{"compound": "Si-Al-O-N glass (cation ratio Si:Al = 61:39, N/(N+O) = 0.31)", "method": "r²SCAN+rVV10", "remark": "a learned potential made the glass", "mass per unit volume [g cm⁻³]": 2.835, "Young's modulus E [GPa]": 141.480, "mean cationic coordination number ⟨CN⟩": 4.137, "average distance between bonded atoms [angstrom]": 1.737, "energy of formation [eV/atom]": -2.365}
{"compound": "intermetallic MgNb", "space_group": "P-1", "method": "DFT (r2SCAN)", "crystal density [g cm⁻³]": 4.79, "energy relative to competing phases [meV/atom]": 28, "E_coh [eV/atom]": 4.04, "Fermi-level density of states [per eV per atom]": 0.83}
{"compound": "RbZn2VMoO8", "space_group": "P-1", "method": "DFT (r2SCAN)", "crystal density [g cm⁻³]": 4.26, "energy relative to competing phases [meV/atom]": 21, "E_coh [eV/atom]": 4.96}
{"compound": "amorphous Si54Sr37Y9 oxynitride with 39% N", "method": "a learned potential", "density (d) [g cm⁻³]": 3.733, "number density [atoms/nm³]": 69.021, "mean cationic coordination number": 5.291}
{"compound": "Sr7Cu16FeO24", "space_group": "C2", "method": "r²SCAN+U", "crystal density [g cm⁻³]": 5.52}
{"compound": "ZnCo2O3(O2)", "space_group": "C2/m", "method": "DFT (r2SCAN)", "crystal density [g cm⁻³]": 5.45, "energy relative to competing phases [meV/atom]": 170, "E_coh [eV/atom]": 4.29}
{"compound": "AgC4N3 (silver(I) tricyanomethanide)", "space_group": "Ima2", "method": "r²SCAN+rVV10", "crystal density [g cm⁻³]": 2.77, "energy relative to competing phases [meV/atom]": 525, "E_coh [eV/atom]": 5.54}
{"compound": "intermetallic K2MgSn", "space_group": "Cmcm", "method": "DFT (r2SCAN)", "crystal density [g cm⁻³]": 2.45, "energy relative to competing phases [meV/atom]": 8}
{"compound": "Mo–Cu–Zr glass (58 at.% Mo, 23 at.% Cu and 19 at.% Zr)", "method": "DFT (r2SCAN)", "remark": "a learned potential made the glass", "volumetric mass density [g cm⁻³]": 8.90}
{"compound": "Ti3Al2O", "space_group": "P4132", "method": "DFT (r2SCAN)", "crystal density [g cm⁻³]": 4.35, "energy relative to competing phases [meV/atom]": -48, "E_coh [eV/atom]": 5.30, "Fermi-level density of states [per eV per atom]": 0.37}
{"compound": "ordered Ge0.5Si2.5N4", "space_group": "Cc", "method": "DFT (r2SCAN)", "crystal density [g cm⁻³]": 3.59, "energy relative to competing phases [meV/atom]": 4, "E_coh [eV/atom]": 5.76}
{"compound": "Ge3As2Te6", "space_group": "R3m", "method": "r²SCAN+rVV10", "crystal density [g cm⁻³]": 6.21, "expt.": "Ge3As2Te6 (trigonal, R-3m): density 6.29 g/cm³ (X-ray density)"}
{"compound": "Li3CrO4 (lithium chromate(V))", "space_group": "Pmn21", "method": "r²SCAN+U", "crystal density [g cm⁻³]": 2.73, "energy relative to competing phases [meV/atom]": -39}
{"compound": "KTaF6 (potassium hexafluorotantalate(V))", "space_group": "P42/mcm", "method": "DFT (r2SCAN)", "crystal density [g cm⁻³]": 4.138, "average nearest-neighbor distance [angstrom]": 1.994, "cell length a [angstrom]": 5.264, "c-axis lattice parameter [angstrom]": 9.674, "average K-site bond length (4 nearest neighbors) [angstrom]": 2.602}
{"compound": "Y9ScB14O3", "space_group": "P3m1", "method": "DFT (r2SCAN)", "crystal density [g cm⁻³]": 5.23, "energy relative to competing phases [meV/atom]": 39, "E_coh [eV/atom]": 6.25, "Fermi-level density of states [per eV per atom]": 0.32}
{"compound": "lithium calcium ruthenium oxide LiCa2RuO6", "space_group": "I4/m", "method": "DFT (r2SCAN)", "crystal density [g cm⁻³]": 4.296, "average nearest-neighbor distance [angstrom]": 1.991, "cell length a [angstrom]": 5.275, "c-axis lattice parameter [angstrom]": 7.895, "average Ca-site bond length (12 nearest neighbors) [angstrom]": 2.707}
{"compound": "barium magnesium titanium telluride BaMgTiTe4", "space_group": "I-4", "method": "DFT (r2SCAN)", "crystal density [g cm⁻³]": 4.52, "energy relative to competing phases [meV/atom]": 127, "E_coh [eV/atom]": 3.64}
{"compound": "Be2Cd3Te5", "space_group": "I-4m2", "method": "DFT (r2SCAN)", "crystal density [g cm⁻³]": 5.531, "average nearest-neighbor distance [angstrom]": 2.635, "cell length a [angstrom]": 4.328, "c-axis lattice parameter [angstrom]": 31.83, "average Be-site bond length (4 nearest neighbors) [angstrom]": 2.523}
{"compound": "AgIn5Hf2(BO3)8", "space_group": "P-1", "method": "DFT (r2SCAN)", "crystal density [g cm⁻³]": 5.86, "energy relative to competing phases [meV/atom]": 37, "E_coh [eV/atom]": 6.09}
{"compound": "NiIn2GeO6", "space_group": "R3", "method": "r²SCAN+U", "crystal density [g cm⁻³]": 6.87, "energy relative to competing phases [meV/atom]": 66}
{"compound": "Al0.65Si0.16Hf0.1Zr0.09Ox glass", "method": "r²SCAN+rVV10", "remark": "a learned potential made the glass", "volumetric mass density [g cm⁻³]": 4.05}
{"compound": "InS", "space_group": "R-3m", "method": "r²SCAN+rVV10", "crystal density [g cm⁻³]": 4.61, "energy relative to competing phases [meV/atom]": 18, "E_coh [eV/atom]": 3.55, "expt.": "InS (orthorhombic, Pnnm): density 5.2 g/cm³ (298 K)"}
{"compound": "Cs11O3Te2", "space_group": "R-3c", "method": "r²SCAN+rVV10", "crystal density [g cm⁻³]": 3.99, "energy relative to competing phases [meV/atom]": 95, "E_coh [eV/atom]": 2.47, "Fermi-level density of states [per eV per atom]": 0.18}
{"compound": "μ-phase Ta7Fe6", "method": "DFT (r2SCAN)", "crystal density [g cm⁻³]": 13.80, "energy relative to competing phases [meV/atom]": -6, "E_coh [eV/atom]": 6.53, "Fermi-level density of states [per eV per atom]": 0.72}
{"compound": "Co2GeTe5", "space_group": "P2/m", "method": "r²SCAN+rVV10", "crystal density [g cm⁻³]": 7.11, "energy relative to competing phases [meV/atom]": 26, "E_coh [eV/atom]": 3.46, "Fermi-level density of states [per eV per atom]": 0.35}
{"compound": "Si0.4B0.34Al0.26Ox glass", "method": "r²SCAN+rVV10", "remark": "a learned potential made the glass", "mass per unit volume [g cm⁻³]": 2.155, "Young's modulus E [GPa]": 54.685, "mean cationic coordination number ⟨CN⟩": 3.723, "average distance between bonded atoms [angstrom]": 1.591, "energy of formation [eV/atom]": -2.840}
{"compound": "GeAt2", "space_group": "P-3m1", "method": "r²SCAN+rVV10", "crystal density [g cm⁻³]": 7.21, "energy relative to competing phases [meV/atom]": -42}
{"compound": "Ni0.25Co0.75TiO3", "space_group": "R-3", "system": "chemically disordered alloy", "method": "r²SCAN+U", "crystal density [g cm⁻³]": 4.99, "excess volume relative to Vegard's law [%]": 0.0}
{"compound": "Mg2HgZnS4", "space_group": "I-42m", "method": "DFT (r2SCAN)", "crystal density [g cm⁻³]": 4.07, "energy relative to competing phases [meV/atom]": 29, "E_coh [eV/atom]": 3.26}
{"compound": "Sc2TiO5", "space_group": "Cmcm", "method": "DFT (r2SCAN)", "crystal density [g cm⁻³]": 3.62, "E_coh [eV/atom]": 7.02}
{"compound": "ZrSn(BO3)2", "space_group": "R-3", "method": "DFT (r2SCAN)", "crystal density [g cm⁻³]": 4.47, "energy relative to competing phases [meV/atom]": 71, "E_coh [eV/atom]": 6.43}
{"compound": "intermetallic Sc3AgAl2", "space_group": "P4/mmm", "method": "DFT (r2SCAN)", "crystal density [g cm⁻³]": 4.200, "average nearest-neighbor distance [angstrom]": 2.941, "cell length a [angstrom]": 3.265, "c-axis lattice parameter [angstrom]": 11.01, "average Ag-site bond length (8 nearest neighbors) [angstrom]": 2.954}